DFT results

* Cu3Pt (R-3m): DFT (PBEsol) density of states within about 0.4 eV of the Fermi energy 0.366 states/eV per atom
* VSbF2 (C2/m): r2SCAN+U+rVV10 ⟨q_Bader⟩(V) 1.61 e, ⟨q_Bader⟩(Sb) 0.03 e, ⟨q_Bader⟩(F) -0.82 e
* 1T-PdTe2(0001)/orthorhombic PbO(100) junction: r2SCAN+rVV10 shortest distance across the interface 3.69 Å, interface dipole potential 0.61 eV
* Al5Rh4Ru (P4/mmm): DFT (PBEsol) stiffness matrix element C33 374.7 GPa, stiffness matrix element C44 119.8 GPa, polycrystalline Poisson's ratio ν (Hill average) 0.264, longitudinal wave speed cL in a polycrystal 6.749 km/s, aggregate shear-wave velocity VS 3.821 km/s, Debye characteristic temperature from elastic data 536.3 K
* Sn3STe2 (C2/m), on the lattice of Ge3STe2: DFT (PBEsol) Voigt–Reuss–Hill shear modulus 32.26 GPa, Hill-averaged Young's modulus 87.09 GPa, polycrystalline Poisson's ratio ν (Hill average) 0.350, longitudinal wave speed cL in a polycrystal 4.332 km/s, aggregate shear-wave velocity VS 2.082 km/s, Debye characteristic temperature from elastic data 241.8 K
* NiPr2BaO5 (Immm): r2SCAN+U average Ba vibrational frequency ωav 78 cm⁻¹, average Pr vibrational frequency ωav 156 cm⁻¹, average Ni vibrational frequency ωav 211 cm⁻¹, average O vibrational frequency ωav 351 cm⁻¹
* ZnxMg1−xAl2O4 (x = 0.625) (Fd-3m), configurationally random alloy: r2SCAN meta-GGA E_f -3.03 eV per atom
* Sn3GaRh2Ca2 (Cm): r2SCAN meta-GGA atomic volume 21.4 A^3/atom